Calculated properties

PBEsol predicts that MgZnBiI (P3m1) has a conventional cell volume (Z = 1) of 141.9 Å³ and a volume per atom of 35.47 Å³.
HSE06 gives ordered BSi$_{1.5}$Ge$_{0.5}$P (C2) a conventional cell volume of 248.2 Å³ and a number of atoms in the cell of 16.